First-principles data

formula, symmetry, case, method, remark, result
LaMg₂NbN₄, No. 31, Co_Mg, r2SCAN with HSE06 band edges, -, "zero-phonon energy for electron capture at a centre of charge +1 2.23 eV; relaxation energy for electron capture in charge state +1 0.52 eV; mean energy of the phonons coupled to electron capture by a center of charge +1 70 meV; Huang–Rhys factor S (lower bound, electron capture, q = +1) 7.4; classical electron capture barrier for charge state +1 1.42 eV; peak emission energy E_em for electron capture at charge +1 (if radiative) 1.72 eV"
hafnium titanate (HfTiO₄), No. 2, "Vac_O, 2i Wyckoff site with reduced coordinates (0.29, 0.04, 0.38)", DD-RSH-CAM, further charges may be stable, zero-phonon line for hole capture in charge state +1 3.82 eV; structural relaxation energy after a defect of charge +1 captures a hole 1.24 eV; average vibrational quantum for hole capture by a center of charge +1 79 meV; lower-bound Huang-Rhys factor for capture of a hole by the defect with charge +1 15.6
grossular (Ca₃Al₂Si₃O₁₂), -, F_O, r2SCAN with HSE06 band edges, -, zero-phonon line for hole capture in charge state -1 5.26 eV; structural relaxation energy after a defect of charge -1 captures a hole 1.81 eV; average vibrational quantum for hole capture by a center of charge -1 83 meV; lower-bound Huang-Rhys factor for capture of a hole by the defect with charge -1 21.8; classical hole capture barrier (q = -1) 1.64 eV; PL band maximum ħω_max for radiative capture of a VBM hole in charge state -1 3.45 eV
w-aluminium nitride, -, C_N, hybrid DFT (HSE06), -, "zero-phonon energy for electron capture at a centre of charge 0 3.91 eV; relaxation energy for electron capture in charge state 0 0.87 eV; mean energy of the phonons coupled to electron capture by a center of charge 0 82 meV; Huang–Rhys factor S (lower bound, electron capture, q = 0) 10.6; classical electron capture barrier for charge state 0 2.65 eV; peak emission energy E_em for electron capture at charge 0 (if radiative) 3.04 eV"
RbSbBrF₃, No. 2, Sn_Sb, r2SCAN with HSE06 band edges, -, "zero-phonon energy for electron capture at a centre of charge 0 3.12 eV; relaxation energy for electron capture in charge state 0 1.49 eV; mean energy of the phonons coupled to electron capture by a center of charge 0 33 meV; Huang–Rhys factor S (lower bound, electron capture, q = 0) 44.6; classical electron capture barrier for charge state 0 0.44 eV; peak emission energy E_em for electron capture at charge 0 (if radiative) 1.63 eV"
Y₃Au₃Bi₄, No. 220, C_Bi, r2SCAN+rVV10 with HSE06 band edges, -, zero-phonon energy for electron capture at a centre of charge 0 0.47 eV; relaxation energy for electron capture in charge state 0 0.31 eV
Bi₂S₆O₂₁, No. 2, "Vac_O, 2i Wyckoff site with reduced coordinates (0.23, 0.7, 0.03)", r2SCAN with HSE06 band edges, further charges may be stable, zero-phonon line for hole capture in charge state -1 3.90 eV; structural relaxation energy after a defect of charge -1 captures a hole 1.81 eV; average vibrational quantum for hole capture by a center of charge -1 69 meV; classical hole capture barrier (q = -1) 0.60 eV; PL band maximum ħω_max for radiative capture of a VBM hole in charge state -1 2.09 eV; photoluminescence linewidth at room temperature for recombination of a valence-band hole with the defect in charge state -1 0.89 eV
Mg₂GeSe₄, No. 62, Sb_Ge, r2SCAN with HSE06 band edges, -, zero-phonon line for hole capture in charge state 0 1.46 eV; structural relaxation energy after a defect of charge 0 captures a hole 0.42 eV; average vibrational quantum for hole capture by a center of charge 0 23 meV; lower-bound Huang-Rhys factor for capture of a hole by the defect with charge 0 17.8; classical hole capture barrier (q = 0) 0.64 eV; PL band maximum ħω_max for radiative capture of a VBM hole in charge state 0 1.04 eV
stibiocolumbite (NbSbO₄), -, Oᵢ, r2SCAN with HSE06 band edges, further charges may be stable, zero-phonon energy for electron capture at a centre of charge +2 2.76 eV; relaxation energy for electron capture in charge state +2 2.09 eV
RuSbS, P21/c, S vacancy, r2SCAN with HSE06 band edges, -, zero-phonon line for hole capture in charge state -2 0.89 eV; structural relaxation energy after a defect of charge -2 captures a hole 0.13 eV; average vibrational quantum for hole capture by a center of charge -2 27 meV; PL band maximum ħω_max for radiative capture of a VBM hole in charge state -2 0.76 eV
Hf₂ON₂, No. 1, "C_O, 1a site at (0.24, 0.78, 0.74)", r2SCAN with HSE06 band edges, further charges may be stable, "zero-phonon energy for electron capture at a centre of charge -1 1.93 eV; relaxation energy for electron capture in charge state -1 0.72 eV; mean energy of the phonons coupled to electron capture by a center of charge -1 54 meV; Huang–Rhys factor S (lower bound, electron capture, q = -1) 13.2; classical electron capture barrier for charge state -1 0.51 eV; peak emission energy E_em for electron capture at charge -1 (if radiative) 1.21 eV"
2H-carborundum, No. 186, Ti_Si, hybrid DFT (HSE06), -, zero-phonon line for hole capture in charge state -1 2.86 eV; structural relaxation energy after a defect of charge -1 captures a hole 0.36 eV; average vibrational quantum for hole capture by a center of charge -1 92 meV; lower-bound Huang-Rhys factor for capture of a hole by the defect with charge -1 3.9; classical hole capture barrier (q = -1) 4.34 eV; PL band maximum ħω_max for radiative capture of a VBM hole in charge state -1 2.50 eV
CdZnGe2P4, I-4, Tm on Cd's site, r2SCAN with HSE06 band edges, -, zero-phonon line for hole capture in charge state 0 1.69 eV; structural relaxation energy after a defect of charge 0 captures a hole 0.13 eV; average vibrational quantum for hole capture by a center of charge 0 28 meV; lower-bound Huang-Rhys factor for capture of a hole by the defect with charge 0 4.6; classical hole capture barrier (q = 0) 4.67 eV; PL band maximum ħω_max for radiative capture of a VBM hole in charge state 0 1.56 eV
InAsS₃, No. 36, Sᵢ, r2SCAN+rVV10 with HSE06 band edges, -, zero-phonon line for hole capture in charge state +1 0.97 eV; structural relaxation energy after a defect of charge +1 captures a hole 0.85 eV
Cd3ZnS4, P-43m, S vacancy, r2SCAN with HSE06 band edges, -, zero-phonon energy for electron capture at a centre of charge +1 1.63 eV; mean energy of the phonons coupled to electron capture by a center of charge +1 13 meV; classical electron capture barrier for charge state +1 0.04 eV
Ca4AsPO, I4mm, "Co on Ca's site, site 4b at 0 0.5 0.17", r2SCAN with HSE06 band edges, further charges may be stable, "zero-phonon energy for electron capture at a centre of charge 0 1.05 eV; relaxation energy for electron capture in charge state 0 0.49 eV; mean energy of the phonons coupled to electron capture by a center of charge 0 38 meV; Huang–Rhys factor S (lower bound, electron capture, q = 0) 12.8; classical electron capture barrier for charge state 0 0.16 eV; peak emission energy E_em for electron capture at charge 0 (if radiative) 0.56 eV"